cubic Ni2SiO4 in Fd-3m, temperature: 300 / Boltzmann equation in PBEsol / average phonon linewidth-to-frequency ratio at room temperature from the Boltzmann transport equation with PBEsol 1.30 % / relative contribution of phonon coherences to the lattice thermal conductivity at room temperature (BTE, PBEsol) 2.28 %